Ca6GaSb2 (space group P-62m) by r²SCAN+rVV10 => resistivity times mean free path along worst axis 128 ×10⁻¹⁶ Ω m², spin polarisation of current 99 %
Ta5V (space group Cmcm) by DFT (r2SCAN) => resistivity times mean free path along worst axis 42.2 ×10⁻¹⁶ Ω m²